orthorhombic AlIn (Cmmm, no. 65) | PET-OMAD-S (machine-learned potential) | cell volume V 86.11 Å³ | number of atoms in the cell 4 | volume per atom 21.53 Å³
orthorhombic Bi2Ga2Cd (Cmmm, no. 65) | r²SCAN | cell volume V (Z = 2) 267.7 Å³
monoclinic Ti2CaBaO6 (Pm, no. 6) | GGA-PBEsol | cell volume V 120.8 Å³ | number of atoms in the cell 10
Na4MgSi2Te6 (C2) | r2SCAN+rVV10 | cell volume V (Z = 2) 753.7 Å³
tetragonal WHfO5 (I4mm, no. 107) | PET-OMAD-S (machine-learned potential) | cell volume V (Z = 2) 268.4 Å³ | volume per atom 19.17 Å³
AuBi2Sb2 (Aea2) | GGA-PBEsol | cell volume V (Z = 4) 549.4 Å³ | volume per atom 27.47 Å³
monoclinic PdPt5Si3 (C2, no. 5) | GGA-PBE | cell volume V 283.8 Å³ | number of formula units Z 2 | volume per atom 15.77 Å³
Sc3Ir2Mg3 (P-62m) | GGA-PBEsol | cell volume V (8 atoms) 154.6 Å³
rhombohedral TiHf2CN (R3m, no. 160) | PET-MAD-S 1.6 (machine-learned potential) | cell volume V (hexagonal axes, Z = 3) 201.3 Å³
cubic NiNbSi (F-43m, no. 216) | GGA-PBE | cell volume V (Z = 4) 182.2 Å³ | volume per atom 15.19 Å³
tetragonal AlInP2 (I-42d, no. 122) | GGA-PBEsol | cell volume V 363.5 Å³ | number of formula units Z 4
orthorhombic Al2ZnPt5 (Cmmm, no. 65) | SevenNet-l3i5 (machine-learned potential) | cell volume V (Z = 2) 237.1 Å³
orthorhombic NiNb2 (Fmmm, no. 69) | r2SCAN+rVV10 | cell volume V (Z = 4) 183.1 Å³ | volume per atom 15.25 Å³
monoclinic WLuN3 (Pm, no. 6) | GGA-PBEsol | cell volume V 72.03 Å³ | number of formula units Z 1 | volume per atom 14.41 Å³
LiNb2In2 (I4/mmm) | GGA-PBEsol | cell volume V 187.6 Å³ | number of atoms in the cell 10 | volume per atom 18.76 Å³
tetragonal Zn2SiS4 (I-42d, no. 122) | vdW-DF-cx | cell volume V 548.5 Å³ | number of formula units Z 4
CdI2-type SnSe2 | RPBE (remark: it relaxed far from the starting structure) | cell volume V (Z = 1) 110.7 Å³ | volume per atom 36.91 Å³
orthorhombic TiZrHf2O8 (Cmm2, no. 35) | HSE06 | cell volume V 286.6 Å³ | number of formula units Z 2
orthorhombic Sn7Ti3O20 (Cmmm, no. 65) | HSE06 | cell volume V 690.0 Å³ | number of atoms in the cell 60
Cs5SnP3 (P21/c) | r2SCAN+rVV10 | cell volume V 1322 Å³ | number of formula units Z 4
monoclinic AlGa2AsTe2Se (Cm, no. 8) | r2SCAN+rVV10 | cell volume V (Z = 2) 374.9 Å³
MoTe2 (P21/m) | r2SCAN+rVV10 | cell volume V (Z = 4) 312.7 Å³
tetragonal AgPdLu2 (P4/mmm, no. 123) | vdW-DF-cx | cell volume V (4 atoms) 81.88 Å³
tetragonal AlScN2 (P4/mmm, no. 123) | GGA-PBEsol | cell volume V 39.66 Å³ | number of atoms in the cell 4